We ran SevenNet-0 (machine-learned potential) on trigonal BaY₂Se₃ (P3̄m1, #164) (P3m1 chemical order, 33% hetero-pairs) and found that its cell volume per atom is 28 Å³ per atom.